Computed values

Crystal  Symmetry  Case  Theory  Remark  Result
In2Zn2Sr  I4/mmm, tetragonal  -  r2SCAN meta-GGA  metallic, and in good metals electrons carry most of the heat  K/G 1.63; longitudinal elastic wave velocity (vl) 3.85 km/s; shear wave velocity 2.24 km/s; mean sound velocity vm 2.48 km/s; ΘD 258 K; κ_min 0.56 W m⁻¹ K⁻¹
sodalite-type Al6Cd4O12S  -  -  r2SCAN meta-GGA  -  cadmium electric field gradient (Vzz) -3.84 ×10²¹ V/m²; EFG asymmetry parameter η at the Cd site 0.00; aluminum electric field gradient (Vzz) 0.35 ×10²¹ V/m²; EFG asymmetry parameter η at the Al site 0.00; absolute value of the nuclear quadrupole coupling constant of aluminum 1.25 MHz; highest pure quadrupole resonance frequency of aluminum 0.374 MHz
InP/In0.5Al0.1875Ga0.3125As heterostructure, pseudomorphic on InP(110)  -  -  HSE06 with spin–orbit coupling  -  ΔEc (In0.5Al0.1875Ga0.3125As relative to InP) -0.106 eV; ΔEv (InP relative to In0.5Al0.1875Ga0.3125As) -0.357 eV; calculated bandgap of InP 1.384 eV; calculated bandgap of In0.5Al0.1875Ga0.3125As 0.921 eV
SrTiO3(110) covered by PtSi(101)  -  -  r2SCAN+rVV10  -  minimum atom–atom distance between film and substrate 1.67 angstrom; interface dipole (ID) 1.03 eV
Sr5As2OS  P4/mmm, tetragonal  -  r2SCAN+rVV10  -  mn* parallel to the (001) plane 0.26 m_e; electron effective mass me* along the c direction 1.0 m_e
Al4CdSb4S  R3m, rhombohedral  -  SevenNet-0 (machine-learned potential)  -  Hill-averaged shear modulus GH 16.78 GPa; aggregate Young's modulus Y (VRH) 45.08 GPa; elastic stiffness constant C11 71.79 GPa; elastic stiffness constant C12 36.31 GPa; elastic stiffness constant C13 34.55 GPa; elastic stiffness constant C33 77.81 GPa
CHCuN7  P2_12_12_1, orthorhombic  -  r2SCAN+rVV10  -  average QTAIM atomic volume of Cu 10.8 Å3; average QTAIM atomic volume of C 8.7 Å3; average QTAIM atomic volume of N 12.9 Å3; average QTAIM atomic volume of H 6.9 Å3
YTa3O9  P21/m  electrons  HSE06 with spin–orbit coupling  -  thermopower at room temperature for a doping level of 1e+18 cm⁻³ -554 μV/K; thermopower at room temperature for a doping level of 1e+19 cm⁻³ -360 μV/K; thermopower at room temperature for a doping level of 1e+20 cm⁻³ -189 μV/K; thermopower at room temperature for a doping level of 1e+21 cm⁻³ -64 μV/K
La2Ni3CuP4  P-4m2  -  r2SCAN meta-GGA  -  lanthanum electric field gradient (Vzz) -1.07 ×10²¹ V/m²; EFG asymmetry parameter η at the La site 0.01; absolute value of the nuclear quadrupole coupling constant of lanthanum 5.33 MHz; highest pure quadrupole resonance frequency of lanthanum 1.14 MHz; copper electric field gradient (Vzz) 1.03 ×10²¹ V/m²; EFG asymmetry parameter η at the Cu site 0.00
ScY5N6  C2/m, monoclinic  V_N center, Wyckoff 8j, (x, y, z) = (0.24, 0.34, 0.75), defect E_f minimized over growth conditions  r2SCAN with HSE06 band edges  further charges may be stable; Its formation energy is below zero at every Fermi level, so either the crystal takes up this defect in bulk, or a competing phase that would limit it isn't listed  defect formation enthalpy with the Fermi energy at midgap -2.08 eV
Mg2B  P-3m1, trigonal  -  r2SCAN meta-GGA  -  bulk elastic modulus 69 GPa
BiY3O6  Cmc2_1, orthorhombic  -  r2SCAN shifted to the HSE06 gap  -  calculated onset energy in excess of the band gap Eg 0.08 eV; direct-transition absorption onset at α = 10 × 10⁴ cm⁻¹ 3.58 eV; α_dir(589 nm) 0.00 per μm; ideal solar cell efficiency η (thickness L = 0.5 μm, direct absorption) 6.6 %